First-principles data

Ga$_{2}$BN$_{3}$ (Imm2), at 10 gigapascals | r2SCAN meta-GGA | lattice parameter a 2.911 angstrom | b 8.786 angstrom | cell parameter along the c axis 4.226 angstrom | density 5.907 g/cm³ | average distance from each atom to its closest neighbor 1.686 angstrom | d$_{min}$(N–first shell) 1.538 angstrom
DyCuSn (P6$_{3}$/mmc) | HSE06 hybrid DFT | electrical conductivity per relaxation time σ/τ of the undoped material at 300 K 230 ×10¹⁸ per Ω m s | electrical conductivity per relaxation time σ/τ of the undoped material at 600 K 230 ×10¹⁸ per Ω m s | electrical conductivity per relaxation time σ/τ of the undoped material at 900 K 230 ×10¹⁸ per Ω m s
In$_{2}$Al$_{3}$N$_{4}$As (R3m) | DFT (PBEsol) | lowest ω$_{opt}$(Γ) (< 0 if imaginary) 20.11 cm^-1
Ca$_{2}$Cu$_{2}$AsSb (P-6m2), -1.2% equibiaxial strain in (10-10) | r2SCAN meta-GGA | lowest ω$_{opt}$(Γ) (< 0 if imaginary) 61.57 cm^-1
Mg$_{2}$Pd$_{2}$Pt$_{3}$ (C2/m) | r2SCAN meta-GGA | bulk modulus 164 GPa
AcSF (P4/nmm), Ac vacancy | HSE06 hybrid DFT (remark: further charges may be stable) | transition level ε(3+/+) measured down from the CBM 2.26 eV | transition level ε(+/-) measured from the VBM 1.32 eV | transition level ε(+/-) measured down from the CBM 1.60 eV | transition level ε(-/3-) measured from the VBM 1.50 eV | transition level ε(-/3-) measured down from the CBM 1.42 eV
RbTlSbF$_{5}$ (Cmcm) | HSE06 hybrid DFT | calculated E$_{gap}$ 5.40 eV
Hf$_{3}$MoMn$_{8}$ (P1) | r2SCAN meta-GGA | Mo spin moment magnitude (with SOC) 0.19 Bohr magnetons | total spin mag. moment incl. SO coupling 0.52 μB per formula unit
As$_{2}$Se$_{3}$ (Pnma) | HSE06+D3 | magnetization M 0.00 Bohr magnetons per atom
Zr$_{2}$TiPdN (P4/mmm) | r2SCAN meta-GGA | unsigned quadrupole coupling constant (QCC) of Ti 63.2 MHz | highest nuclear quadrupole resonance frequency of titanium 13.5 MHz | zz component of the N electric-field-gradient tensor in its principal axis system -1.24 ×10²¹ V/m² | η$_{Q}$(N) 0.00 | unsigned quadrupole coupling constant (QCC) of N 0.611 MHz | highest nuclear quadrupole resonance frequency of nitrogen 0.458 MHz
W3Co3N (Fd-3m) | r2SCAN meta-GGA (remark: not an altermagnet) | current spin polarization along the optimal direction 0.00 % | maximum altermagnetic spin splitting 0.00 eV | average AM spin splitting 0.000 eV
Sc$_{3}$Ga$_{2}$ (P4/mbm) | r2SCAN meta-GGA | ρλ product along the least favorable axis 40.3 ×10⁻¹⁶ Ω m²
LaYZn₂As₂O₂ (P4mm), zirconium incorporated on the lanthanum sublattice, growth conditions most conducive to defect formation | r²SCAN with HSE06 band edges | formation energy (charge +1, Fermi level at VBM) -0.11 eV
Th$_{2}$Tl (I4/mcm) | r2SCAN meta-GGA | rms electron speed at E$_{F}$ 0.43 ×10⁶ m/s | logarithmic moment ω$_{ln}$ of the Eliashberg function 7.1 meV | root-mean-square phonon energy ħω_2 weighted by electron–phonon coupling 8.1 meV | λ⟨ω²⟩ 29 meV² | λ-weighted median phonon energy 7.2 meV | ħω_max 16 meV
LiLaTe$_{2}$ (P-3m1) | r2SCAN meta-GGA | cell volume per atom 32.0 Å3/atom
TcSbO2F8 (P21/c), (001) surface, ending in half a plane of F over half a plane of F, O, F and TcF2 | r²SCAN+rVV10 | tensile surface stress τ averaged over in-plane directions 0.1 N/m
delafossite CuInO2 (R-3m), holes | HSE06 with spin–orbit coupling | Seebeck coefficient (1e+18 cm⁻³ doping, 900 K) 856 uV/K | Seebeck coefficient (1e+19 cm⁻³ doping, 900 K) 658 uV/K | Seebeck coefficient (1e+20 cm⁻³ doping, 900 K) 459 uV/K | Seebeck coefficient (1e+21 cm⁻³ doping, 900 K) 261 uV/K
ScZr4Rh (C2/m) | r2SCAN meta-GGA | plasma energy ħω_p 2.61 eV | RMS Fermi velocity 2.74 ×10⁵ m/s | electrical resistivity times electron MFP 22.1 ×10⁻¹⁶ Ω m² | lowest plasma frequency ω$_{p}$ 2.35 eV | maximum plasma frequency 2.93 eV | resistivity × MFP along the best axis 17.4 ×10⁻¹⁶ Ω m²
Ba8In2Si (C2/m) | r2SCAN meta-GGA | avg. Bader vol. (Ba) 38.6 Å^3 | avg. Bader vol. (In) 65.1 Å^3 | avg. Bader vol. (Si) 56.9 Å^3
Ba$_{3}$CoScO$_{6}$ (R-3c) | r²SCAN+U shifted to the HSE06 gap | n$_{o}$(589 nm) 2.08 | n (E ∥ c, λ = 589 nm) 2.18
Cs2LiTmBr6 (Fm-3m) | HSE06 hybrid DFT (remark: 4f levels left out) | calculated E$_{gap}$ 5.51 eV
LiCuO (I4/mmm) | HSEsol | calculated E$_{gap}$ 2.26 eV
Ga4GeSb2Te (I-42m) | GW (G0W0 from r²SCAN) | calculated E$_{gap}$ 0.92 eV
amorphous Fe61B29Ti10 | r2SCAN meta-GGA (remark: a learned potential made the glass) | harmonic c$_{V}$ at 500 K 0.550 kJ/(kg K) | harmonic c$_{V}$ at 600 K 0.562 kJ/(kg K)